DFT results

At the r²SCAN level, Au3Sr5 [No. 140] shows a Fermi-level DOS projected onto Sr 4d orbitals (per eV per Sr atom) of 0.58 and a Fermi-level DOS projected onto Au 5d orbitals (per eV per Au atom) of 0.039. At the HSE06 level, ScRhIr2 [P4/mmm] shows a lowest zone-center optical phonon frequency (negative if imaginary) of 124.6 cm-1. At the HSE06 level, indium phosphate [No. 216] shows a lowest zone-center optical phonon frequency (negative if imaginary) of -114.8 cm-1. According to HSE06, substitutional tantalum on the vanadium site (Ta_V) in V2CaO5 [No. 59] (substituted fraction x = 1/8) (remark: doubtful: the run may have ended in a false, metastable or unconverged electronic or spin state) has a ΔE_sub of 0.7 eV. According to r²SCAN, Y2SeS2 [No. 12] has a direction-averaged hole mass mh (harmonic mean) of 0.579 m_e, a maximum zone-centre vibrational frequency of the computational cell of 298.8 cm-1 and a formation energy referenced to the C2/m phases of Y2Se3 and Y2S3 of -2.637 meV per atom. According to r²SCAN, monoclinic β-molybdenum trioxide (at 300 kelvin) has a third-order anharmonic force in classically sampled thermal configurations as a percent of the harmonic force of 14, a 100 × τ_4ph⁻¹/τ_total⁻¹ for heat-carrying modes of 12 and a percentage contribution of tunneling to thermal conductivity of 11. At the r²SCAN level, Ga4Ti8CN3 [No. 164] shows a bulk elastic modulus of 166 GPa. According to r2SCAN+rVV10 with HSE06 band edges, a film of cubic dititanium carbide (111) on cubic zirconia(111) (remark: this method failed a lab check: a barrier's change between two metals on one substrate) has a Schottky barrier height for electrons of 1.02 eV and a Schottky barrier height for holes of 3.98 eV. According to r²SCAN, Rh2HfMg [No. 225] has an unscreened Drude plasma energy of 3.16 eV, a lowest plasmon frequency of 13.62 eV, a plasmonic quality factor −ε1/ε2 at 633 nm of 0.79, a solar absorptance at zero transmittance of 41 %, a VLT (10 nm film) of 48 % and an average interband ε₂ between 800 and 2500 nm of 53. At the r²SCAN level, the titanium monotelluride–4H-SiC(000-1) interface shows an interface energy of 1.72 J/m^2. According to GGA-PBEsol, LaScNi4 [F-43m] has a DOS near EF (about ±0.4 eV) of 0.688 states/eV per atom. According to r2SCAN+rVV10 with HSE06 band edges, a film of rhodium(111) on zirconia(111) (baddeleyite structure) has a Schottky barrier height for electrons of 1.91 eV. At the GGA-PBEsol level, Sn substituting for In (4-fold site) in CaIn5O8 [F-43m] (1 in 20) (remark: doubtful) shows a ΔE_sub of 0.2 eV. At the r²SCAN level, GaInZn [No. 129] shows a volume per atom of 20 Å3/atom. According to PET-MAD-S 1.6 (machine-learned potential), HfTlCsF6 [No. 149] has a VRH shear modulus G of 5.71 GPa, a VRH Young's modulus of 15.26 GPa, an elastic constant C11 of 38.36 GPa, an elastic constant C12 of 28.90 GPa, an elastic constant C13 of 11.84 GPa and an elastic constant C33 of 10.04 GPa. At the PET-OMat-S+D3(BJ) (machine-learned potential) level, MgB2Se2S2 [Cm] shows an aggregate shear-wave velocity VS of 2.817 km s⁻¹ and a Debye temperature from elastic constants of 353.6 K.